{"compound": "Bi1 Pd1 Sb1", "space_group": "Pmn2_1", "method": "r²SCAN+rVV10", "absorption of a small sphere in water (400 to 700 nm) [μm²/μm³]": 12, "absorption of a small sphere in water (700 to 1350 nm) [μm²/μm³]": 4.1}
{"compound": "Co1 Cu6 Ni1", "space_group": "P3m1", "system": "(11-20) face, film thickness 6.2 Å", "method": "DFT-r2SCAN", "work function [eV]": 4.41}
{"compound": "Sr2TiMoO6", "space_group": "C2/m", "method": "r²SCAN+U", "energy above hull [meV/atom]": 8, "density [g/cm³]": 5.55}
{"compound": "BaNb2Xe5F22", "space_group": "Fmmm", "method": "DFT-r2SCAN", "energy above hull [meV/atom]": 0.0, "cohesive energy [eV/atom]": 3.24, "density [g/cm³]": 3.99, "formation energy with spin-orbit coupling [eV/atom]": -2.110}
{"compound": "Ge4 La2 Mn1 Rh3", "space_group": "P-4m2", "method": "DFT-r2SCAN", "quadrupole coupling size (Mn) [MHz]": 4.03, "highest NQR line (Mn) [MHz]": 1.21}
{"compound": "Bi1 Rh4 Sc3", "space_group": "R-3m", "method": "DFT-r2SCAN", "reflectance (450 nm) [%]": 39, "reflectance (550 nm) [%]": 51, "reflectance (633 nm) [%]": 44, "reflectance (650 nm) [%]": 44}
{"compound": "Np3 Pu1 Rb4 Se8", "space_group": "R-3m", "method": "r²SCAN+rVV10", "mean Bader charge (Rb) [e]": 0.79, "mean Bader charge (Np) [e]": 1.80, "mean Bader charge (Pu) [e]": 1.73, "mean Bader charge (Se) [e]": -1.29}
{"compound": "N2 O3 Ti3", "space_group": "Cmcm", "system": "point defect Cr_Ti, 8f lattice site located at 0, 0.14, 0.55", "method": "r²SCAN with HSE06 band edges", "emission width at 300 K (electron capture at charge 0) [eV]": 0.54}
{"compound": "K2 Np1 S6 Y2", "space_group": "C2/m", "method": "DFT-HSE06", "calculated band gap [eV]": 3.05}
{"compound": "Y3Si5 contact to InGaP2(110)", "method": "r²SCAN with HSE06 band edges", "remark": "this method failed a lab check: a barrier's change between two contacts on one III–V crystal; this method failed a lab check: a barrier's change between two nitrides or other such compounds on Si or Ge", "electron barrier [eV]": 0.50, "hole barrier [eV]": 1.23}
{"compound": "Ce6MgS12", "space_group": "R-3", "method": "r²SCAN+rVV10", "calculated band gap [eV]": 0.00}
{"compound": "Ga1 In1 P2", "space_group": "P3m1", "system": "superlattice with 1/1 periodicity", "method": "MACE-MPA-0+D3(BJ) (machine-learned potential)", "volume [Å³/atom]": 23.1}